Zr2Te (Pnma) was studied in r²SCAN, where its cell volume (36 atoms) equals 829.4 Å³.
Within SevenNet-l3i5 (machine-learned potential), CoCdO3 (R-3) is found to have a cell volume (hexagonal axes) of 337.0 Å³ and a number of atoms in the cell of 30.